{"formula": "MoPt", "sg": "#38", "xc": "r²SCAN", "interband ε2 at 0.5 eV": 86, "interband ε2 at 0.75 eV": 76, "interband ε2 at 1 eV": 56, "interband ε2 at 1.25 eV": 51, "interband ε2 at 1.5 eV": 46, "interband ε2 at 2 eV": 39}
{"formula": "Na₄LiBi₅", "sg": "#123", "xc": "r2SCAN+rVV10", "interband ε2 at 0.5 eV": 23, "interband ε2 at 0.75 eV": 5.2, "interband ε2 at 1 eV": 1.5, "interband ε2 at 1.25 eV": 1.6, "interband ε2 at 1.5 eV": 0.72, "interband ε2 at 2 eV": 0.49}
{"formula": "monoclinic Ti₈Se₃(001)/tetragonal Ga₂AsP(100) [zincblende (110)]", "xc": "r2SCAN+rVV10", "shortest interatomic distance across the interface [Å]": 2.46, "interface dipole (ID) [eV]": -0.871}
{"formula": "Gd₂Te₃ (1 0 0) surface", "sg": "#62", "case": "11.9 Å film", "xc": "r²SCAN", "surface electron affinity [eV]": 5.20}
{"formula": "Ba₂SrSnN", "sg": "#123", "xc": "r2SCAN+rVV10", "DOS at EF with SOC [per eV per atom]": 0.61}
{"formula": "CsRb₂Tl₃Br₆", "sg": "#12", "xc": "r2SCAN+rVV10", "magnitude of the Rb quadrupole coupling constant [MHz]": 3.66, "highest NQR transition frequency for Rb [MHz]": 1.83}
{"formula": "Cd₂MgO₃", "sg": "#36", "xc": "MS0", "remark": "doubtful: it includes the strain energy of another functional's geometry", "ΔHf [eV atom⁻¹]": -1.65}
{"formula": "CdHgZn3Se5", "sg": "Imm2", "xc": "mBJ", "hole eff. mass (directional harmonic avg.) [m_e]": 0.393}
{"formula": "As2SO5", "sg": "Cm", "case": "at 5 GPa", "xc": "HSE06", "volume [Å3/atom]": 12.9}
{"formula": "Rb2AsOF5", "sg": "I4mm", "case": "(100) surface, 11.8 Å film", "xc": "r2SCAN+D3(BJ)", "surface electron affinity [eV]": 2.40}
{"formula": "a-HfO₂ in contact with 4H-SiC", "xc": "r2SCAN with hybrid band edges", "remark": "a learned potential made the glass; this method failed a lab check: barrier for electrons", "conduction band offset (HfO₂ minus 4H-SiC) [eV]": 1.05, "experiment": "the interface of HfO2 with SiC (4H): conduction band offset 1.1 eV (HfO2's edge is the higher)"}
{"formula": "TlAgTe (1 0 0) surface", "sg": "#62", "case": "top layer Tl, then Ag, from the bulk band edges", "xc": "HSE06", "E_vac − E_VBM [eV]": 4.46}